DFT results

When a tin-for-antimony substitution (Sn_{Sb}) in calcium gold antimonide (Ca2AuSb) in Fm-3m is calculated with HSE06, the ε(-/0) − Ev is 0.00 eV and the Ec − ε(-/0) is 0.36 eV. We ran r2SCAN+rVV10 with HSE06 band edges on a selenium antisite on the zinc site (Se_{Zn}) in ordered Cd0.5Zn0.5Se in P3m1 (remark: further charges may be stable) and found that its ε(0/+) − Ev is 0.24 eV, its Ec − ε(0/+) is 1.52 eV, its ε(2-/0) − Ev is 1.41 eV and its Ec − ε(2-/0) is 0.35 eV. When Mg on Pt's site in Sr3MgPtO6 in R-3c is calculated with r2SCAN with HSE06 band edges (remark: further charges may be stable), the ε(2-/-) − Ev is 1.13 eV and the Ec − ε(2-/-) is 3.36 eV. When a vacancy on the copper sublattice (V_{Cu}) in wurtzite-stannite Cu2HgGeS4 is calculated with DD-RSH-CAM, the ε(-/0) − Ev is 0.05 eV and the Ec − ε(-/0) is 1.54 eV. When a carbon interstitial (C_{i}) in 2H-WSe2 is calculated with r2SCAN+rVV10 with HSE06 band edges, the ε(-/0) − Ev is 0.74 eV, the Ec − ε(-/0) is 0.76 eV, the ε(2-/-) − Ev is 1.10 eV and the Ec − ε(2-/-) is 0.40 eV. We ran DD-RSH-CAM on Cl on C's site in 3C-SiC in F-43m (remark: further charges may be stable) and found that its ε(2+/3+) − Ev is 1.52 eV, its Ec − ε(2+/3+) is 0.94 eV, its ε(+/2+) − Ev is 1.86 eV, its Ec − ε(+/2+) is 0.59 eV and its Ec − ε(0/+) is 0.04 eV. We ran DD-RSH-CAM on an aluminum-for-silicon substitution (Al_{Si}) in SiO2 in I-42d (remark: further charges may be stable) and found that its ε(-/0) − Ev is 4.19 eV and its Ec − ε(-/0) is 7.07 eV. When a lithium interstitial (Li_{i}) in molybdenum oxide (MoO3) in Pna21 is calculated with DD-RSH-CAM, the ε(0/+) − Ev is 3.89 eV and the Ec − ε(0/+) is 0.02 eV. We ran r2SCAN with HSE06 band edges on a vanadium-for-indium substitution in ordered In0.5Al0.5P in I-42d and found that its ε(0/+) − Ev is 0.28 eV, its Ec − ε(0/+) is 2.08 eV, its ε(-/0) − Ev is 1.91 eV and its Ec − ε(-/0) is 0.45 eV. We ran r2SCAN with HSE06 band edges on interstitial fluorine (F_{i}) in Sr3B6O11F2 in P21 and found that its ε(0/+) − Ev is 0.56 eV, its Ec − ε(0/+) is 6.68 eV, its ε(-/0) − Ev is 1.03 eV and its Ec − ε(-/0) is 6.21 eV. When Be on Ga's site next to Zn on Ga's site in CuAu-I ordered InGaAs2 in P-4m2 (an ordered alloy) is calculated with HSE06 (remark: at or just beyond a band edge in HSE06), the ε(2-/0) − Ev is -0.09 eV and the Ec − ε(2-/0) is 0.72 eV. We ran r2SCAN+rVV10 with HSE06 band edges on a selenium antisite on the zinc site (Se_{Zn}) in Zn3TeSe2 in Cc (site 4a at 0.03 0.41 0.02) and found that its ε(+/2+) − Ev is 0.09 eV, its Ec − ε(+/2+) is 2.18 eV, its ε(0/+) − Ev is 0.60 eV, its Ec − ε(0/+) is 1.67 eV, its ε(-/0) − Ev is 1.47 eV and its Ec − ε(-/0) is 0.81 eV. We ran r2SCAN+rVV10 with HSE06 band edges on a hydrogen interstitial (H_{i}) in Sb2TeSe2 in R3m and found that its ε(-/+) − Ev is 0.32 eV and its Ec − ε(-/+) is 0.33 eV. When a zirconium-for-tantalum substitution (Zr_{Ta}) in a-Ta0.2857O0.7143 (mean over sites) is calculated with r2SCAN (remark: the same calculation in HSE06 failed its lab check; a learned potential made the glass), the ε(-/0) − Ev is 0.30 eV and the ε(2-/-) − Ev is 3.82 eV. We ran DD-RSH-CAM on an aluminum-for-beryllium substitution (Al_{Be}) in silver beryllium tin sulfide (Ag2BeSnS4) in I-4 (remark: further charges may be stable) and found that its ε(0/+) − Ev is 2.49 eV and its Ec − ε(0/+) is 0.03 eV. When a vacancy on the hydrogen sublattice (V_{H}) in potassium lithium aluminum hydride (K2LiAlH6) in R-3m (site 18h at 0.14 0.86 0.46) is calculated with HSE06, the ε(0/+) − Ev is 2.56 eV, the Ec − ε(0/+) is 1.13 eV, the ε(-/0) − Ev is 3.62 eV and the Ec − ε(-/0) is 0.07 eV. We ran r2SCAN+rVV10 with HSE06 band edges on an antimony-for-tin substitution (Sb_{Sn}) in ordered CdSn0.5Si0.5As2 in I-4 and found that its ε(0/+) − Ev is 0.91 eV and its Ec − ε(0/+) is 0.00 eV. We ran HSE06 on a lithium-for-magnesium substitution (Li_{Mg}) in β-MgMoO4 (site 4g at 0 0.18 0) and found that its ε(-/+) − Ev is 1.10 eV and its Ec − ε(-/+) is 4.10 eV. We ran HSE06 on an antimony-for-tin substitution (Sb_{Sn}) in magnesium gallium tin arsenide (MgGa2SnAs4) in I-42m and found that its ε(0/+) − Ev is 1.17 eV and its Ec − ε(0/+) is 0.00 eV. We ran r2SCAN+rVV10 with HSE06 band edges on a nitrogen-for-tellurium substitution (N_{Te}) in Ag2HgSnTe2S2 in C2 and found that its ε(-/0) − Ev is 0.10 eV and its Ec − ε(-/0) is 0.55 eV. We ran HSE06 on a lithium-for-magnesium substitution (Li_{Mg}) in SrCaMgSbAs in Cmc21 and found that its ε(-/0) − Ev is 0.05 eV and its Ec − ε(-/0) is 1.51 eV. We ran PBE0 on the silicon–calcium complex (Si_{Ga}–Ca_{Ga}) in β-Ga2O3 and found that its ε(0/+) − Ev is 0.88 eV. We ran HSE06 on Ga on Zr's site next to La on Zr's site in monoclinic ZrO2 in P21/c (remark: the host may rearrange around Ga_Zr–La_Zr(+1); a lower state of Ga_Zr–La_Zr(+1) may be missing; the host may rearrange around Ga_Zr–La_Zr(0)) and found that its ε(0/+) − Ev is 0.40 eV and its Ec − ε(0/+) is 4.80 eV. When a hydrogen interstitial (H_{i}) in Ba(BF4)2 in C2/m is calculated with r2SCAN with HSE06 band edges, the ε(-/+) − Ev is 6.20 eV and the Ec − ε(-/+) is 4.43 eV. When a chlorine-for-oxygen substitution (Cl_{O}) in calcium gold oxide (CaAu2O4) in I41/a is calculated with DD-RSH-CAM, the ε(0/+) − Ev is 3.01 eV, the Ec − ε(0/+) is 1.15 eV, the ε(-/0) − Ev is 3.45 eV and the Ec − ε(-/0) is 0.71 eV. When a chlorine antisite on the oxygen site (Cl_{O}) in Tm4O4(BO3)Cl in P21/c (site 4e at 0.18 0.12 0.28) is calculated with r2SCAN with HSE06 band edges (remark: 4f levels left out), the ε(0/+) − Ev is 5.58 eV, the Ec − ε(0/+) is 0.95 eV, the ε(-/0) − Ev is 5.74 eV and the Ec − ε(-/0) is 0.79 eV. When B vacancy in wurtzite BP in P63mc is calculated with r2SCAN with HSE06 band edges (remark: further charges may be stable), the ε(-/0) − Ev is 0.82 eV, the Ec − ε(-/0) is 0.89 eV, the ε(2-/-) − Ev is 1.48 eV and the Ec − ε(2-/-) is 0.23 eV. When a vacancy on the oxygen sublattice (V_{O}) in rutile TiO2 in P42/mnm is calculated with DD-RSH-CAM (remark: further charges may be stable), the ε(+/2+) − Ev is 3.28 eV. When interstitial oxygen (O_{i}) in silver indium tungsten oxide (AgInW2O8) in P2/c is calculated with HSE06, the ε(+/2+) − Ev is 0.14 eV, the Ec − ε(+/2+) is 3.38 eV, the ε(0/+) − Ev is 0.30 eV, the Ec − ε(0/+) is 3.22 eV, the ε(2-/0) − Ev is 2.17 eV and the Ec − ε(2-/0) is 1.35 eV. We ran r2SCAN+rVV10 with HSE06 band edges on a selenium antisite on the tungsten site (Se_{W}) in tungsten molybdenum selenide (W2MoSe6) in P-6m2 and found that its ε(-/0) − Ev is 0.93 eV, its Ec − ε(-/0) is 0.61 eV, its ε(2-/-) − Ev is 1.24 eV and its Ec − ε(2-/-) is 0.30 eV. We ran HSE06 on a hydrogen interstitial (H_{i}) in RbBe2P3O10 in C2/c and found that its ε(-/+) − Ev is 4.17 eV and its Ec − ε(-/+) is 3.43 eV. When interstitial cadmium (Cd_{i}) in ordered Hg0.25Cd0.75S in P-43m is calculated with HSE06 (remark: further charges may be stable), the ε(+/2+) − Ev is 1.61 eV, the Ec − ε(+/2+) is 0.06 eV, the ε(0/+) − Ev is 1.65 eV and the Ec − ε(0/+) is 0.01 eV.